Simulation summary

Compound  Symmetry  Functional  Result
MnZn$_{2}$  #191  DFT-r2SCAN  manganese 3d density of states at the Fermi energy per eV per manganese atom 0.46; zinc 3d density of states at the Fermi energy per eV per zinc atom 0.007
LaYIn$_{4}$  #216  DFT-r2SCAN  lanthanum 5d density of states at the Fermi energy per eV per lanthanum atom 0.82; lanthanum 4f density of states at the Fermi energy per eV per lanthanum atom 0.052; yttrium 4d density of states at the Fermi energy per eV per yttrium atom 0.73; indium 5s density of states at the Fermi energy per eV per indium atom 0.024; indium 5p density of states at the Fermi energy per eV per indium atom 0.21
Pd$_{2}$Au$_{5}$In$_{4}$  #10  DFT-r2SCAN  palladium 4d density of states at the Fermi energy per eV per palladium atom 0.14; gold 5d density of states at the Fermi energy per eV per gold atom 0.061; indium 5s density of states at the Fermi energy per eV per indium atom 0.069; indium 5p density of states at the Fermi energy per eV per indium atom 0.25
YNi$_{4}$Au  #216  DFT-r2SCAN  yttrium 4d density of states at the Fermi energy per eV per yttrium atom 0.46; nickel 3d density of states at the Fermi energy per eV per nickel atom 0.98; gold 5d density of states at the Fermi energy per eV per gold atom 0.084
Mg4Pd2InAl  P-6m2  DFT-r2SCAN  palladium 4d density of states at the Fermi energy per eV per palladium atom 0.12; indium 5s density of states at the Fermi energy per eV per indium atom 0.052; indium 5p density of states at the Fermi energy per eV per indium atom 0.69; aluminum 3p density of states at the Fermi energy per eV per aluminum atom 0.67
Y2Ga3Ge  Pmm2  DFT-r2SCAN  yttrium 4d density of states at the Fermi energy per eV per yttrium atom 0.58; gallium 4s density of states at the Fermi energy per eV per gallium atom 0.012; gallium 4p density of states at the Fermi energy per eV per gallium atom 0.13; germanium 4s density of states at the Fermi energy per eV per germanium atom 0.011; germanium 4p density of states at the Fermi energy per eV per germanium atom 0.099
SrPtIn  #189  DFT-r2SCAN  strontium 4d density of states at the Fermi energy per eV per strontium atom 0.41; platinum 5d density of states at the Fermi energy per eV per platinum atom 0.23; indium 5s density of states at the Fermi energy per eV per indium atom 0.058; indium 5p density of states at the Fermi energy per eV per indium atom 0.70
Pr$_{3}$InO  #221  DFT-r2SCAN  praseodymium 5d density of states at the Fermi energy per eV per praseodymium atom 0.70; indium 5s density of states at the Fermi energy per eV per indium atom 0.001; indium 5p density of states at the Fermi energy per eV per indium atom 0.040; oxygen 2p density of states at the Fermi energy per eV per oxygen atom 0.044
Ca$_{3}$Pt$_{3}$Tl$_{2}$Pb  #38  DFT-r2SCAN  calcium 3d density of states at the Fermi energy per eV per calcium atom 0.24; platinum 5d density of states at the Fermi energy per eV per platinum atom 0.20; thallium 6s density of states at the Fermi energy per eV per thallium atom 0.045; thallium 6p density of states at the Fermi energy per eV per thallium atom 0.56; lead 6s density of states at the Fermi energy per eV per lead atom 0.041; lead 6p density of states at the Fermi energy per eV per lead atom 0.62
Sc$_{6}$Bi$_{3}$Sb$_{2}$Te  #12  r2SCAN+rVV10  scandium 3d density of states at the Fermi energy per eV per scandium atom 0.40; bismuth 6s density of states at the Fermi energy per eV per bismuth atom 0.001; bismuth 6p density of states at the Fermi energy per eV per bismuth atom 0.076; antimony 5s density of states at the Fermi energy per eV per antimony atom 0.001; antimony 5p density of states at the Fermi energy per eV per antimony atom 0.065; tellurium 5s density of states at the Fermi energy per eV per tellurium atom 0.002
MnFeZn$_{6}$  #123  DFT-r2SCAN  manganese 3d density of states at the Fermi energy per eV per manganese atom 0.68; iron 3d density of states at the Fermi energy per eV per iron atom 0.73; zinc 3d density of states at the Fermi energy per eV per zinc atom 0.009
La$_{6}$BiO$_{12}$  #148  DFT-r2SCAN  lanthanum 5d density of states at the Fermi energy per eV per lanthanum atom 0.035; lanthanum 4f density of states at the Fermi energy per eV per lanthanum atom 0.082; bismuth 6s density of states at the Fermi energy per eV per bismuth atom 0.001; bismuth 6p density of states at the Fermi energy per eV per bismuth atom 0.003; oxygen 2p density of states at the Fermi energy per eV per oxygen atom 0.72
Ba2Ga7Ge  P-4m2  DFT-r2SCAN  barium 5d density of states at the Fermi energy per eV per barium atom 0.16; gallium 4s density of states at the Fermi energy per eV per gallium atom 0.038; gallium 4p density of states at the Fermi energy per eV per gallium atom 0.20; germanium 4s density of states at the Fermi energy per eV per germanium atom 0.073; germanium 4p density of states at the Fermi energy per eV per germanium atom 0.23
Hf2Zr3Ga3  P63/mcm  DFT-r2SCAN  hafnium 5d density of states at the Fermi energy per eV per hafnium atom 1.00; zirconium 4d density of states at the Fermi energy per eV per zirconium atom 1.14; gallium 4s density of states at the Fermi energy per eV per gallium atom 0.007; gallium 4p density of states at the Fermi energy per eV per gallium atom 0.14
ZrMn$_{3}$  #166  DFT-r2SCAN  zirconium 4d density of states at the Fermi energy per eV per zirconium atom 0.72; manganese 3d density of states at the Fermi energy per eV per manganese atom 0.48
La$_{3}$Ag$_{3}$In$_{8}$  #71  DFT-r2SCAN  lanthanum 5d density of states at the Fermi energy per eV per lanthanum atom 0.43; lanthanum 4f density of states at the Fermi energy per eV per lanthanum atom 0.064; silver 4d density of states at the Fermi energy per eV per silver atom 0.031; indium 5s density of states at the Fermi energy per eV per indium atom 0.026; indium 5p density of states at the Fermi energy per eV per indium atom 0.13
ScRh$_{2}$Sn$_{2}$  #59  DFT-r2SCAN  scandium 3d density of states at the Fermi energy per eV per scandium atom 0.32; rhodium 4d density of states at the Fermi energy per eV per rhodium atom 0.25; tin 5s density of states at the Fermi energy per eV per tin atom 0.046; tin 5p density of states at the Fermi energy per eV per tin atom 0.25
W7Mo4Cr  P1  DFT-r2SCAN  tungsten 5d density of states at the Fermi energy per eV per tungsten atom 0.35; molybdenum 4d density of states at the Fermi energy per eV per molybdenum atom 0.39; chromium 3d density of states at the Fermi energy per eV per chromium atom 0.59
ZnGa4Al2  P21/m  DFT-r2SCAN  zinc 3d density of states at the Fermi energy per eV per zinc atom 0.013; gallium 4s density of states at the Fermi energy per eV per gallium atom 0.11; gallium 4p density of states at the Fermi energy per eV per gallium atom 0.28; aluminum 3p density of states at the Fermi energy per eV per aluminum atom 0.22
TaNbGaC  #186  DFT-r2SCAN  tantalum 5d density of states at the Fermi energy per eV per tantalum atom 0.61; niobium 4d density of states at the Fermi energy per eV per niobium atom 0.74; gallium 4s density of states at the Fermi energy per eV per gallium atom 0.004; gallium 4p density of states at the Fermi energy per eV per gallium atom 0.13; carbon 2p density of states at the Fermi energy per eV per carbon atom 0.063
Ca$_{2}$CoO$_{4}$  #71  r2SCAN+U  calcium 3d density of states at the Fermi energy per eV per calcium atom 0.019; cobalt 3d density of states at the Fermi energy per eV per cobalt atom 0.42; oxygen 2p density of states at the Fermi energy per eV per oxygen atom 0.29
Sc$_{2}$MnGeC  #123  DFT-r2SCAN  scandium 3d density of states at the Fermi energy per eV per scandium atom 0.23; manganese 3d density of states at the Fermi energy per eV per manganese atom 0.13; germanium 4s density of states at the Fermi energy per eV per germanium atom 0.008; germanium 4p density of states at the Fermi energy per eV per germanium atom 0.087; carbon 2p density of states at the Fermi energy per eV per carbon atom 0.029
CuMgSbSe3  P21/m  DFT-r2SCAN  copper 3d density of states at the Fermi energy per eV per copper atom 0.27; antimony 5s density of states at the Fermi energy per eV per antimony atom 0.005; antimony 5p density of states at the Fermi energy per eV per antimony atom 0.33; selenium 4p density of states at the Fermi energy per eV per selenium atom 0.13
Zr$_{4}$Co$_{2}$N  #227  DFT-r2SCAN  zirconium 4d density of states at the Fermi energy per eV per zirconium atom 0.48; cobalt 3d density of states at the Fermi energy per eV per cobalt atom 0.60; nitrogen 2p density of states at the Fermi energy per eV per nitrogen atom 0.042